{"formula": "intermetallic TiPdAu", "sg": "I4mm, No. 107", "xc": "GGA-PBEsol", "unit cell volume (Z = 2) [Å³]": 93.76}